r2SCAN+U shifted to the HSE06 gap predicts that MnPaF6 [R-3] has a static refractive index n(0) of 1.44, an ion-clamped dielectric constant of 2.07, a refractive index at 589 nm of 1.45, a long-wavelength birefringence of 0.001, a birefringence value (Δn) at λ = 589 nm of 0.001 and an Abbe number (ν_d) of 58.
r²SCAN predicts that Ba1 In2 Pt1 Sn1 [I4mm, no. 107] has a PDOS(E_F) of barium 5d orbitals per eV per atom of Ba of 0.44, a PDOS(E_F) of platinum 5d orbitals per eV per atom of Pt of 0.23, a PDOS(E_F) of indium 5s orbitals per eV per atom of In of 0.089, a PDOS(E_F) of indium 5p orbitals per eV per atom of In of 0.35, a PDOS(E_F) of tin 5s orbitals per eV per atom of Sn of 0.030 and a PDOS(E_F) of tin 5p orbitals per eV per atom of Sn of 0.40.